First-principles data

Q: What does DFT (r2SCAN) give for cubic TaMnFeBe (F-43m, no. 216)?
A: The total magnetic moment is 3.85 μB per formula unit.

Task: estimate the r2SCAN+rVV10 result for trigonal La3BiO4S2 (P3m1, no. 156).
Answer: total magnetic moment 0.00 μB per formula unit

Q: What does r2SCAN+U give for orthorhombic NiPd2O3 (Cccm, no. 66)?
A: The total magnetic moment is 0.00 μB per formula unit.

Q: What does DFT (r2SCAN) give for tetragonal ThMn4Al8 (I4/mmm, no. 139)?
A: The total magnetic moment is 0.00 μB per formula unit.